Computed values

According to r2SCAN+rVV10, amorphous Al53Y47 oxynitride with 35% N (remark: a learned potential made the glass; this method failed its lab check; its conductivities tend to be low) has an Allen–Feldman κ at 600 K of 1.09 W m⁻¹ K⁻¹.
At the r2SCAN+rVV10 level, amorphous Al65Ta35 oxide (remark: a learned potential made the glass; this method failed its lab check; its conductivities tend to be low) shows an Allen–Feldman κ at 100 K of 0.360 W m⁻¹ K⁻¹, an Allen–Feldman κ at 150 K of 0.534 W m⁻¹ K⁻¹, an Allen–Feldman κ at 200 K of 0.667 W m⁻¹ K⁻¹, an Allen–Feldman κ at 250 K of 0.767 W m⁻¹ K⁻¹, an Allen–Feldman κ at 400 K of 0.940 W m⁻¹ K⁻¹ and an Allen–Feldman κ at 500 K of 0.998 W m⁻¹ K⁻¹.